First-principles data

At the r²SCAN level, Ti3Co2H10 (I4/mmm, #139) shows a cell volume V (Z = 2) of 193.5 Å³.
According to r2SCANh, CaZn7Te8O32 (C2, #5) has a cell volume (96 atoms) of 1085 Å³.
At the SevenNet-0 (machine-learned potential) level, Ti4AlSn (P-6m2, #187) shows a unit cell volume (6 atoms) of 105.4 Å³.
At the SevenNet-l3i5 (machine-learned potential) level, Y2Mn4SnSi3 (Amm2) shows a conventional cell volume of 335.5 Å³, a number of formula units Z of 2 and a volume per atom of 16.77 Å³.
At the PBEsol level, hexagonal NiSe (P63/mmc) shows a volume of the unit cell of 58.84 Å³, a number of formula units Z of 2 and a volume per atom of 14.71 Å³.
At the r²SCAN level, CsNa(BF4)2 (R-3, #148) shows a unit cell volume (hexagonal axes) of 549.0 Å³ and a number of formula units Z of 3.
According to r²SCAN, PtPd2Tl (C2/m, #12) has a unit cell volume of 133.0 Å³ and a number of formula units Z of 2.
At the PET-OMat-S (machine-learned potential) level, CoAl2Cu (P-6m2, #187) shows a unit cell volume (Z = 1) of 51.97 Å³.
At the r²SCAN level, LiMgNb3O9 (Cc, #9) shows a volume of the conventional unit cell (Z = 4) of 650.2 Å³.
At the r²SCAN level, VMoC (I-4m2, #119) shows a unit cell volume (12 atoms) of 141.8 Å³.
According to PBEsol, V2MoAl (P42/mmc, #131) has a volume of the unit cell of 111.7 Å³ and a number of atoms in the cell of 8.
At the PBEsol level, Co2AlSi2 (P-3m1, #164) shows a cell volume V (5 atoms) of 60.20 Å³ and a volume per atom of 12.04 Å³.
At the r2SCAN+rVV10 level, Sr2Ge3Al5 (P-4m2, #115) shows a unit cell volume (Z = 1) of 220.8 Å³.
According to r2SCAN+rVV10, NbNiSi3 (Cmmm, #65) has a unit cell volume (Z = 4) of 283.0 Å³.
At the PET-OMat-S (machine-learned potential) level, TaVMoO8 (P1) shows a conventional cell volume of 151.6 Å³ and a number of formula units Z of 1.
According to r²SCAN, Y3Au2 (R-3) has a volume of the unit cell (hexagonal axes, Z = 9) of 1165 Å³ and a volume per atom of 25.88 Å³.
According to PET-MAD-S 1.6 (machine-learned potential), CaCdAsI (Pmm2, #25) has a unit-cell volume (Z = 1) of 153.0 Å³.
According to LDA, ZnPb3O4 (P4mm) has a cell volume of 138.4 Å³, a number of atoms in the cell of 8 and a volume per atom of 17.30 Å³.
At the PET-OMat-S (machine-learned potential) level, Ag2CuSnS4 (I-42m, #121) shows a volume of the unit cell (16 atoms) of 361.9 Å³.
According to LDA, Pb5MgS4Se2 (Amm2, #38) has a volume of the unit cell (24 atoms) of 596.2 Å³.
At the HSEsol level, KScSiS4 (C2/m, #12) shows a unit-cell volume (Z = 4) of 674.2 Å³.
At the PBE level, Ga7P6As (Imm2) shows a cell volume V of 594.4 Å³ and a number of atoms in the cell of 28.
At the r²SCAN level, MnPtCuGa (F-43m, #216) shows a unit cell volume of 220.6 Å³ and a number of formula units Z of 4.
At the r²SCAN level, Au4MnTe4 (I-42m, #121) shows a unit cell volume (Z = 2) of 496.3 Å³.